Simulation summary

Crystal & Symmetry & System & Method & Surface electron affinity [eV] \\
\hline
(100) C$_{5}$H$_{3}$ClCuNS surface & P2$_{1}$/c & Cl termination above H, from the bulk band edges & r2SCAN+rVV10 & 2.51 \\